Calculated properties

With r²SCAN, we obtain for Ce2MnN3 (Immm) a distance to the convex hull of 0.0 meV atom⁻¹, an atomisation energy per atom of 5.74 eV per atom, a total density of states (TDOS) at E<sub>F</sub> of 0.70 per eV per atom, a bare linear specific-heat coefficient γ<sub>b</sub> of 9.84 mJ/(mol K²) and a ρ<sub>calc</sub> of 7.60 g cm⁻³.
With r2SCAN+rVV10, we obtain for RuRhTe<sub>6</sub> (P-1) a distance to the convex hull of 93 meV atom⁻¹, an atomisation energy per atom of 3.69 eV per atom, a total density of states (TDOS) at E<sub>F</sub> of 0.47 per eV per atom, a bare linear specific-heat coefficient γ<sub>b</sub> of 8.80 mJ/(mol K²), a ρ<sub>calc</sub> of 8.01 g cm⁻³ and a SOC-corrected formation energy of -0.248 eV per atom.
Calculations on PtScSi<sub>3</sub> (P2/m) with r²SCAN yield a distance to the convex hull of 67 meV atom⁻¹, an atomisation energy per atom of 5.44 eV per atom, a total density of states (TDOS) at E<sub>F</sub> of 0.24 per eV per atom, a bare linear specific-heat coefficient γ<sub>b</sub> of 2.80 mJ/(mol K²), a ρ<sub>calc</sub> of 6.39 g cm⁻³ and a SOC-corrected formation energy of -0.692 eV per atom.
Calculations on Co2Ni5Pd5 (C2/m) with r²SCAN yield a distance to the convex hull of 56 meV atom⁻¹, an atomisation energy per atom of 4.40 eV per atom, a total density of states (TDOS) at E<sub>F</sub> of 0.92 per eV per atom, a bare linear specific-heat coefficient γ<sub>b</sub> of 25.9 mJ/(mol K²) and a ρ<sub>calc</sub> of 10.38 g cm⁻³.